First-principles data

compound & space group & theory & result \\
\hline
InAu₂Ge & R3̄m, rhombohedral & DFT-r2SCAN & plasma energy 8.96 eV; root-mean-square Fermi velocity 12.7 ×10⁵ m/s; resistivity–mean free path product (ρλ) 8.01 ×10⁻¹⁶ Ω m²; plasma frequency along the direction where it is lowest 8.28 eV; plasma frequency along the direction where it is highest 9.28 eV; ρ_0λ along the best axis 7.52 ×10⁻¹⁶ Ω m² \\
MgAu8Ge2 & C2/m & DFT-r2SCAN & plasma energy 5.13 eV; root-mean-square Fermi velocity 7.63 ×10⁵ m/s; resistivity–mean free path product (ρλ) 15.2 ×10⁻¹⁶ Ω m²; plasma frequency along the direction where it is lowest 4.69 eV; plasma frequency along the direction where it is highest 5.62 eV; ρ_0λ along the best axis 13.0 ×10⁻¹⁶ Ω m² \\
ZnRuY₂ & Fm3̄m, cubic & DFT-r2SCAN & plasma energy 4.78 eV; root-mean-square Fermi velocity 5.57 ×10⁵ m/s; resistivity–mean free path product (ρλ) 12.4 ×10⁻¹⁶ Ω m² \\
InAu₅Pd₂ & Pbam, orthorhombic & DFT-r2SCAN & plasma energy 4.91 eV; root-mean-square Fermi velocity 7.91 ×10⁵ m/s; resistivity–mean free path product (ρλ) 18.1 ×10⁻¹⁶ Ω m²; plasma frequency along the direction where it is lowest 4.62 eV; plasma frequency along the direction where it is highest 5.24 eV; ρ_0λ along the best axis 15.8 ×10⁻¹⁶ Ω m² \\
CsRb2AuO & P4/mmm & r²SCAN+rVV10 & plasma energy 0.57 eV; root-mean-square Fermi velocity 1.85 ×10⁵ m/s; resistivity–mean free path product (ρλ) 338 ×10⁻¹⁶ Ω m²; plasma frequency along the direction where it is lowest 0.44 eV; plasma frequency along the direction where it is highest 0.75 eV; ρ_0λ along the best axis 180 ×10⁻¹⁶ Ω m² \\
CaSc2Au4Al & R-3m & DFT-r2SCAN & plasma energy 3.41 eV; root-mean-square Fermi velocity 4.77 ×10⁵ m/s; resistivity–mean free path product (ρλ) 22.2 ×10⁻¹⁶ Ω m²; plasma frequency along the direction where it is lowest 3.31 eV; plasma frequency along the direction where it is highest 3.60 eV; ρ_0λ along the best axis 21.2 ×10⁻¹⁶ Ω m² \\
AuAg₅Mg₆ & Cmmm, orthorhombic & DFT-r2SCAN & plasma energy 7.70 eV; root-mean-square Fermi velocity 12.3 ×10⁵ m/s; resistivity–mean free path product (ρλ) 10.5 ×10⁻¹⁶ Ω m²; plasma frequency along the direction where it is lowest 7.61 eV; plasma frequency along the direction where it is highest 7.89 eV; ρ_0λ along the best axis 10.1 ×10⁻¹⁶ Ω m² \\
TiZr₈ & I4/mmm, tetragonal & DFT-r2SCAN & plasma energy 4.87 eV; root-mean-square Fermi velocity 3.78 ×10⁵ m/s; resistivity–mean free path product (ρλ) 8.42 ×10⁻¹⁶ Ω m²; plasma frequency along the direction where it is lowest 4.84 eV; plasma frequency along the direction where it is highest 4.95 eV; ρ_0λ along the best axis 7.93 ×10⁻¹⁶ Ω m² \\
Pd₃SrGe & Imma, orthorhombic & DFT-r2SCAN & plasma energy 3.94 eV; root-mean-square Fermi velocity 5.56 ×10⁵ m/s; resistivity–mean free path product (ρλ) 18.8 ×10⁻¹⁶ Ω m²; plasma frequency along the direction where it is lowest 3.70 eV; plasma frequency along the direction where it is highest 4.11 eV; ρ_0λ along the best axis 16.9 ×10⁻¹⁶ Ω m² \\
Ag15InGa4 & P4/mmm & DFT-r2SCAN & plasma energy 7.63 eV; root-mean-square Fermi velocity 11.3 ×10⁵ m/s; resistivity–mean free path product (ρλ) 9.94 ×10⁻¹⁶ Ω m²; plasma frequency along the direction where it is lowest 7.29 eV; plasma frequency along the direction where it is highest 7.80 eV; ρ_0λ along the best axis 9.51 ×10⁻¹⁶ Ω m² \\
SnPt₄Ca & F4̄3m, cubic & DFT-r2SCAN & plasma energy 3.57 eV; root-mean-square Fermi velocity 3.86 ×10⁵ m/s; resistivity–mean free path product (ρλ) 15.5 ×10⁻¹⁶ Ω m² \\
Zn₅Pd₅Ca₂ & Pmmm, orthorhombic & DFT-r2SCAN & plasma energy 4.80 eV; root-mean-square Fermi velocity 7.23 ×10⁵ m/s; resistivity–mean free path product (ρλ) 16.6 ×10⁻¹⁶ Ω m²; plasma frequency along the direction where it is lowest 3.45 eV; plasma frequency along the direction where it is highest 6.50 eV; ρ_0λ along the best axis 10.3 ×10⁻¹⁶ Ω m² \\
Al₃Ir₂Sr₂ & C2/m, monoclinic & DFT-r2SCAN & plasma energy 3.13 eV; root-mean-square Fermi velocity 4.07 ×10⁵ m/s; resistivity–mean free path product (ρλ) 22.1 ×10⁻¹⁶ Ω m²; plasma frequency along the direction where it is lowest 2.09 eV; plasma frequency along the direction where it is highest 3.99 eV; ρ_0λ along the best axis 15.2 ×10⁻¹⁶ Ω m² \\
TiEuN₂ & Pmmn, orthorhombic & DFT-r2SCAN & plasma energy 1.21 eV; root-mean-square Fermi velocity 1.92 ×10⁵ m/s; resistivity–mean free path product (ρλ) 84.5 ×10⁻¹⁶ Ω m²; plasma frequency along the direction where it is lowest 0.46 eV; plasma frequency along the direction where it is highest 1.54 eV; ρ_0λ along the best axis 50.9 ×10⁻¹⁶ Ω m² \\
ZrCaAs₂ & R3m, rhombohedral & DFT-r2SCAN & plasma energy 2.07 eV; root-mean-square Fermi velocity 4.76 ×10⁵ m/s; resistivity–mean free path product (ρλ) 57.1 ×10⁻¹⁶ Ω m²; plasma frequency along the direction where it is lowest 1.94 eV; plasma frequency along the direction where it is highest 2.14 eV; ρ_0λ along the best axis 55.3 ×10⁻¹⁶ Ω m² \\
Ga₃Ti₁₀As₃ & P6̄2m, hexagonal & DFT-r2SCAN & plasma energy 2.22 eV; root-mean-square Fermi velocity 2.37 ×10⁵ m/s; resistivity–mean free path product (ρλ) 25.2 ×10⁻¹⁶ Ω m²; plasma frequency along the direction where it is lowest 1.90 eV; plasma frequency along the direction where it is highest 2.76 eV; ρ_0λ along the best axis 17.4 ×10⁻¹⁶ Ω m² \\